With r2SCAN+U, we obtain for the (001) n = 3 Ruddlesden-Popper Ca₄Mn₃O₁₀ surface an E_ads(NH₃) on a metal or metalloid ion of -0.65 eV.